DFT results

* tetragonal MoMn$_3$Pd$_{12}$ (P4/mmm): DFT-r2SCAN energy above hull 8 meV/atom, cohesive energy 4.32 eV/atom, states at Fermi level 0.62 per eV per atom, unenhanced Sommerfeld coefficient 23.2 mJ/(mol K²), density 10.74 g/cm³
* monoclinic Zr$_2$Ta$_4$In$_3$C$_3$ (C2/c): DFT-r2SCAN energy above hull 21 meV/atom, cohesive energy 6.72 eV/atom, states at Fermi level 0.29 per eV per atom, unenhanced Sommerfeld coefficient 8.3 mJ/(mol K²), density 10.93 g/cm³, formation energy with spin-orbit coupling -0.624 eV/atom
* orthorhombic La$_8$Nb$_7$O$_{22}$ (Ccc2): DFT-r2SCAN energy above hull 1 meV/atom, cohesive energy 7.00 eV/atom, states at Fermi level 0.04 per eV per atom, unenhanced Sommerfeld coefficient 3.0 mJ/(mol K²), density 7.10 g/cm³
* cubic CuNi$_5$Te$_8$ (F-43m): DFT-r2SCAN energy above hull 6 meV/atom, cohesive energy 3.44 eV/atom, states at Fermi level 0.59 per eV per atom, unenhanced Sommerfeld coefficient 19.6 mJ/(mol K²), density 7.40 g/cm³, formation energy with spin-orbit coupling -0.197 eV/atom
* tetragonal Sr$_2$Cu$_4$GaSn$_3$ (P-4m2): DFT-r2SCAN energy above hull 42 meV/atom, cohesive energy 3.52 eV/atom, states at Fermi level 0.41 per eV per atom, unenhanced Sommerfeld coefficient 9.7 mJ/(mol K²), density 6.69 g/cm³, formation energy with spin-orbit coupling -0.345 eV/atom
* cubic ScHfW$_4$ (F-43m): DFT-r2SCAN energy above hull 46 meV/atom, cohesive energy 7.08 eV/atom, states at Fermi level 0.62 per eV per atom, unenhanced Sommerfeld coefficient 8.70 mJ/(mol K²), density 14.55 g/cm³, formation energy with spin-orbit coupling -0.027 eV/atom
* hexagonal La$_5$Si$_3$ (P6$_3$/mcm): DFT-r2SCAN energy above hull 31 meV/atom, cohesive energy 4.85 eV/atom, states at Fermi level 0.69 per eV per atom, unenhanced Sommerfeld coefficient 12.96 mJ/(mol K²), density 5.36 g/cm³ [experimental value: La5Si3 (I4/mcm): density 5.828 g/cm³ (X-ray)]
* tetragonal Hf$_2$ZrAg (P4/mmm): DFT-r2SCAN energy above hull 70 meV/atom, cohesive energy 5.34 eV/atom, states at Fermi level 0.72 per eV per atom, unenhanced Sommerfeld coefficient 6.80 mJ/(mol K²), density 10.95 g/cm³, formation energy with spin-orbit coupling -0.017 eV/atom
* hexagonal Y$_3$Ru$_2$ (P6$_3$/m): DFT-r2SCAN energy above hull 79 meV/atom, cohesive energy 5.24 eV/atom, states at Fermi level 0.60 per eV per atom, unenhanced Sommerfeld coefficient 7.10 mJ/(mol K²), density 6.56 g/cm³
* tetragonal Mg$_5$ZrPd$_4$ (P4/mmm): DFT-r2SCAN energy above hull 46 meV/atom, cohesive energy 3.62 eV/atom, states at Fermi level 0.41 per eV per atom, unenhanced Sommerfeld coefficient 9.8 mJ/(mol K²), density 6.22 g/cm³
* orthorhombic Ca$_6$ZnGa$_5$ (Cmmm): DFT-r2SCAN energy above hull 58 meV/atom, cohesive energy 2.79 eV/atom, states at Fermi level 0.45 per eV per atom, unenhanced Sommerfeld coefficient 12.7 mJ/(mol K²), density 3.73 g/cm³
* monoclinic CuPtTe$_4$ (P2/m): r²SCAN+rVV10 energy above hull 76 meV/atom, cohesive energy 3.54 eV/atom, states at Fermi level 0.53 per eV per atom, unenhanced Sommerfeld coefficient 7.44 mJ/(mol K²), density 8.21 g/cm³, formation energy with spin-orbit coupling -0.152 eV/atom
* orthorhombic La$_2$Zn$_3$In (Fmmm): DFT-r2SCAN energy above hull 42 meV/atom, cohesive energy 2.90 eV/atom, states at Fermi level 0.68 per eV per atom, unenhanced Sommerfeld coefficient 9.60 mJ/(mol K²), density 6.61 g/cm³
* cubic Ta$_4$Mn$_2$N (Fd-3m): DFT-r2SCAN energy above hull 15 meV/atom, cohesive energy 6.66 eV/atom, states at Fermi level 0.57 per eV per atom, unenhanced Sommerfeld coefficient 9.45 mJ/(mol K²), density 14.16 g/cm³, formation energy with spin-orbit coupling -0.511 eV/atom
* AuSn4 (I41/a): DFT-r2SCAN energy above hull 135 meV/atom, cohesive energy 3.22 eV/atom, states at Fermi level 0.46 per eV per atom, unenhanced Sommerfeld coefficient 5.40 mJ/(mol K²), density 8.55 g/cm³, formation energy with spin-orbit coupling 0.078 eV/atom [experimental value: AuSn4 (phase not stated): formation enthalpy -9.25 kcal/mol (298.15 K); AuSn4 (η, PtSn4 type, Aea2): density 9.2 g/cm³]
* orthorhombic SrLa$_5$Mg$_6$ (Immm): DFT-r2SCAN energy above hull 21 meV/atom, cohesive energy 2.74 eV/atom, states at Fermi level 0.94 per eV per atom, unenhanced Sommerfeld coefficient 26.5 mJ/(mol K²), density 3.97 g/cm³
* Sc3MoAl8 (R3m): DFT-r2SCAN energy above hull 71 meV/atom, cohesive energy 4.29 eV/atom, states at Fermi level 0.44 per eV per atom, unenhanced Sommerfeld coefficient 12.5 mJ/(mol K²), density 3.64 g/cm³
* tetragonal NiPd$_5$Se (P4/mmm): DFT-r2SCAN energy above hull 39 meV/atom, cohesive energy 4.05 eV/atom, states at Fermi level 0.42 per eV per atom, unenhanced Sommerfeld coefficient 6.93 mJ/(mol K²), density 10.21 g/cm³
* cubic VCoRuAl (F-43m): DFT-r2SCAN energy above hull 53 meV/atom, cohesive energy 5.35 eV/atom, states at Fermi level 0.50 per eV per atom, unenhanced Sommerfeld coefficient 4.72 mJ/(mol K²), density 7.85 g/cm³
* tetragonal LaRuGa$_5$ (P4/mmm): DFT-r2SCAN energy above hull 100 meV/atom, cohesive energy 3.97 eV/atom, states at Fermi level 0.32 per eV per atom, unenhanced Sommerfeld coefficient 5.25 mJ/(mol K²), density 7.15 g/cm³
* orthorhombic YbAgGa$_2$ (Pnma): DFT-r2SCAN energy above hull 0.0 meV/atom, cohesive energy 3.15 eV/atom, states at Fermi level 0.64 per eV per atom, unenhanced Sommerfeld coefficient 6.08 mJ/(mol K²), density 9.11 g/cm³, formation energy with spin-orbit coupling -0.518 eV/atom
* cubic Ir$_2$P (Fm-3m): DFT-r2SCAN energy above hull 0.0 meV/atom, cohesive energy 6.35 eV/atom, states at Fermi level 0.25 per eV per atom, unenhanced Sommerfeld coefficient 1.80 mJ/(mol K²), density 16.16 g/cm³, formation energy with spin-orbit coupling -0.437 eV/atom [experimental value: density 16.163 g/cm³ (x-ray)]
* HfTi2NiIr2Al3 (Amm2): DFT-r2SCAN energy above hull 31 meV/atom, cohesive energy 5.90 eV/atom, states at Fermi level 0.16 per eV per atom, unenhanced Sommerfeld coefficient 3.33 mJ/(mol K²), density 9.63 g/cm³, formation energy with spin-orbit coupling -0.858 eV/atom
* Ba2Zn3 (Cmce): DFT-r2SCAN energy above hull 62 meV/atom, cohesive energy 1.85 eV/atom, states at Fermi level 0.75 per eV per atom, unenhanced Sommerfeld coefficient 8.85 mJ/(mol K²), density 5.55 g/cm³
* tetragonal MnNiIr$_2$ (P4/mmm): DFT-r2SCAN energy above hull 40 meV/atom, cohesive energy 5.74 eV/atom, states at Fermi level 0.75 per eV per atom, unenhanced Sommerfeld coefficient 7.04 mJ/(mol K²), density 15.97 g/cm³, formation energy with spin-orbit coupling -0.214 eV/atom
* Hf2TiN2 (C2/m): DFT-r2SCAN energy above hull 28 meV/atom, cohesive energy 7.01 eV/atom, states at Fermi level 0.37 per eV per atom, unenhanced Sommerfeld coefficient 4.40 mJ/(mol K²), density 11.04 g/cm³, formation energy with spin-orbit coupling -1.611 eV/atom
* tetragonal Nb$_2$Ge (I4/mcm): DFT-r2SCAN energy above hull 85 meV/atom, cohesive energy 6.01 eV/atom, states at Fermi level 0.62 per eV per atom, unenhanced Sommerfeld coefficient 4.38 mJ/(mol K²), density 8.40 g/cm³
* monoclinic KV$_4$O$_{10}$ (Cm): r²SCAN+U energy above hull 7 meV/atom, states at Fermi level 0.15 per eV per atom, unenhanced Sommerfeld coefficient 5.2 mJ/(mol K²), density 3.28 g/cm³
* Ca2Pd3Sb4 (I4/mmm): DFT-r2SCAN energy above hull 20 meV/atom, cohesive energy 3.73 eV/atom, states at Fermi level 0.41 per eV per atom, unenhanced Sommerfeld coefficient 8.64 mJ/(mol K²), density 6.96 g/cm³, formation energy with spin-orbit coupling -0.766 eV/atom
* monoclinic K$_3$PtP$_2$ (C2/c): r²SCAN+rVV10 energy above hull 48 meV/atom, cohesive energy 3.20 eV/atom, states at Fermi level 0.13 per eV per atom, unenhanced Sommerfeld coefficient 1.86 mJ/(mol K²), density 3.65 g/cm³, formation energy with spin-orbit coupling -0.523 eV/atom
* Nb14PdPt (Cmmm): DFT-r2SCAN energy above hull 38 meV/atom, cohesive energy 6.38 eV/atom, states at Fermi level 0.91 per eV per atom, unenhanced Sommerfeld coefficient 34.2 mJ/(mol K²), density 9.46 g/cm³, formation energy with spin-orbit coupling -0.142 eV/atom
* VPt5P (P4/mmm): DFT-r2SCAN energy above hull 0.0 meV/atom, cohesive energy 5.74 eV/atom, states at Fermi level 0.42 per eV per atom, unenhanced Sommerfeld coefficient 7.00 mJ/(mol K²), density 16.63 g/cm³, formation energy with spin-orbit coupling -0.493 eV/atom